DFT results

- B2 NiBe: r²SCAN plasma frequency ω_p 6.59 eV, Fermi-surface rms average of v_F 4.91 ×10⁵ m/s, electrical resistivity times electron MFP 7.48 ×10⁻¹⁶ Ω m²
- intermetallic CaCu₅ (space group P6/mmm, no. 191): r²SCAN plasma frequency ω_p 6.50 eV, Fermi-surface rms average of v_F 8.05 ×10⁵ m/s, electrical resistivity times electron MFP 9.93 ×10⁻¹⁶ Ω m², smallest intraband plasma frequency 5.61 eV, Drude plasma energy (maximum over directions) 7.98 eV, ρ × λ (best axis) 6.96 ×10⁻¹⁶ Ω m²